formula  space group  system  theory  remark  result
Cs3Ag2Cl2F5  I4/mmm  -  r2SCAN meta-GGA  -  mean field temperature 303 K
Ni5GaB  P4/mmm, tetragonal  -  r2SCAN meta-GGA  metallic, and in good metals electrons carry most of the heat  bulk over shear modulus 2.69; longitudinal sound speed 6.17 km/s; transverse sound speed 3.07 km/s; mean sound speed 3.45 km/s; Debye temperature 471 K; minimum lattice thermal conductivity 1.4 W/(m K)
Ca4P  Pm-3m, cubic  -  r2SCAN+rVV10  -  net magnetic moment 0.21 μB per atom
Co4ZnGa3  P4/mmm, tetragonal  -  r2SCAN meta-GGA  -  volume 11.5 Å³ per atom
Fe2Co5  R-3m, rhombohedral  -  r2SCAN meta-GGA  -  calculated band gap 0.00 eV
CdSe  P3121, trigonal  -  r2SCAN meta-GGA  -  lowest optical phonon at the zone centre (negative if imaginary) 23.82 cm⁻¹
SrMg10Ag2  Fmmm  -  r2SCAN meta-GGA  -  shear modulus 18.7 GPa; Young's modulus 48.7 GPa; Poisson ratio 0.31; density 3.01 g/cm³; hydrostatic bulk modulus 41.6 GPa; universal anisotropy index 0.85
Na2MgSiO4  Pna21  -  r2SCAN meta-GGA  -  bulk modulus 79 GPa
LaMgPtAl  Amm2  -  r2SCAN meta-GGA  -  permittivity at 633 nm (ε1) -0.94; permittivity at 633 nm (ε2) 22
EuRh2P2  I4/mmm, tetragonal  -  r2SCAN meta-GGA  -  states at the Fermi level 0.78 per eV per atom
ScNb3O6  R32, rhombohedral  -  HSE06 hybrid DFT  -  static dielectric constant 13.8
InGaVF6  P312  -  r2SCAN+U  -  bulk over shear modulus 3.16; longitudinal sound speed 3.81 km/s; transverse sound speed 1.80 km/s; mean sound speed 2.02 km/s; Debye temperature 238 K; minimum lattice thermal conductivity 0.64 W/(m K)
orthorhombic Al2TiO5(010) with a cubic SrHg(110) overlayer  -  -  r2SCAN+rVV10 with HSE06 band edges  this method failed a lab check: a barrier's change between two metals on one substrate  electron barrier 0.42 eV; hole barrier 4.30 eV
Sr3Ga2Sb4  C2/c, monoclinic  temperature: 600 K  r2SCAN+rVV10  -  frequency below which heat is carried (50%) 31 cm-1; frequency below which heat is carried (90%) 93 cm-1
V2Ni3  I4/mmm, tetragonal  at the lattice parameters of V2Pd3  DFT (PBEsol)  -  lowest optical phonon at the zone centre (negative if imaginary) 85.81 cm⁻¹
YAgZn4  P6/mmm, hexagonal  -  r2SCAN meta-GGA  -  quadrupole coupling size (Zn) 11.7 MHz; highest NQR line (Zn) 3.52 MHz
Na3MoO4Cl  P4/nmm  on the r2SCAN structure  HISS  -  calculated least direct gap 6.66 eV
Rb2NbPdS4  Fddd  -  r2SCAN+rVV10  -  volume 27.3 Å³ per atom
Rh2Sb  Fm-3m  -  r2SCAN meta-GGA  -  calculated band gap 0.00 eV
Zn8SeTe7  P-42m  -  evGW0@r2SCAN  -  calculated band gap 2.55 eV
UTeSe  Pnma, orthorhombic  (100) slab, top layer Te, then Se  r2SCAN+rVV10  -  tensile surface stress averaged over directions 1.7 N/m
AuNiPd2  P3m1, trigonal  -  DFT-LDA  -  calculated band gap 0.00 eV
Ag2Cu2TiS4  I-42m, tetragonal  -  r2SCAN meta-GGA  -  largest longitudinal e 0.26 C/m²; largest longitudinal d 7.9 pC/N; largest shear d 19.7 pC/N; size of hydrostatic d 0.0 pC/N; largest longitudinal g 97.0 mV m/N; largest thickness coupling k2 0.9 %
IrPTe  Pbca, orthorhombic  holes  HSE06 with spin–orbit coupling  -  highest power factor over relaxation time (300 K) 17 ×10¹⁰ W/(m K² s); highest power factor over relaxation time (600 K) 35 ×10¹⁰ W/(m K² s); highest power factor over relaxation time (900 K) 45 ×10¹⁰ W/(m K² s)
Ag3RuCl8  R-3m, rhombohedral  -  r2SCAN meta-GGA  -  Curie Weiss temperature -235 K
Sr2SnRuO6  Fm-3m, cubic  -  HSE06 hybrid DFT  -  calculated band gap 1.40 eV
ScPt9Sb2  P4/mmm, tetragonal  -  r2SCAN meta-GGA  -  electrons per atom (filled shells, Sb 5p) 3.0; band centre from the Fermi level (filled shells, Sb 5p) -6.21 eV
Mn5Ni  P-62m  -  HSE06 hybrid DFT  -  calculated band gap 0.00 eV
CdI2-type SiS2  -  -  r2SCAN+rVV10 and r2SCAN  -  electron Frohlich coupling 0.661; electron polaron binding 39 meV; electron polaron mass 0.47 m_e; hole Frohlich coupling 0.757; hole polaron binding 44 meV; hole polaron mass 0.63 m_e
LaHfPt2Al  I-4m2, tetragonal  -  r2SCAN meta-GGA  -  absorption of a small sphere in water (400 to 700 nm) 20 μm²/μm³; absorption of a small sphere in water (700 to 1350 nm) 5.4 μm²/μm³
Nb2PtAu  P4/mmm, tetragonal  -  r2SCAN-L  doubtful  density of states within about 0.2 eV of the Fermi level 0.687 states/eV per atom; mean Fermi velocity 4.516 10⁵ m/s
Cr2ZrS4  C2/m, monoclinic  (001) slab, 5.4 Å thick layer  r2SCAN meta-GGA  -  work function 4.71 eV